DFT results

## R-3m B(01-12) on P42/mnm SnO2(100)
r²SCAN+rVV10 with HSE06 band edges results
valence offset (film less substrate): 3.59 eV
conduction offset (film less substrate): 2.79 eV

## orthorhombic copper nickel oxide (CuNi3O6) (Cmmm, orthorhombic)
r²SCAN+U results
field gradient Vzz (Cu): -13.5 ×10²¹ V/m²
field gradient's asymmetry (Cu): 0.28
quadrupole coupling size (Cu): 71.8 MHz
highest NQR line (Cu): 36.4 MHz

## monoclinic potassium thallium osmium fluoride (KTlOsF6) (C2, monoclinic)
r²SCAN results
electron mass (at 23° from c): 12 m_e
electron mass (at 15° from [101]): 24 m_e

## cubic sodium indium germanide (NaInGe) (F-43m, cubic)
r²SCAN results
volume: 24.0 Å³ per atom